DFT results

| formula | symmetry | functional | result |
|---|---|---|---|
| trigonal SnCu5O6 (tin copper oxide) | #156 | PBE | unit cell volume (Z = 1) 152.2 Å³; volume per atom 12.68 Å³ |
| orthorhombic WNb2Mo3 intermetallic | #65 | HSEsol | cell volume 190.4 Å³; number of formula units Z 2; volume per atom 15.87 Å³ |